Cu$_2$Ge in P4/nmm; r2SCAN+SOC; conventional cell volume (Z = 2) 81.34 Å³
HfP2O6ClF in P3m1; SevenNet-0+D3(BJ) (machine-learned potential); conventional cell volume 174.5 Å³; number of formula units Z 1